| crystal | space group | theory | ΔE$_f$ [eV atom⁻¹] |
|---|---|---|---|
| Al$_{16}$Co$_3$Sc$_4$ | P4/mmm, no. 123 | r²SCAN | -0.47 |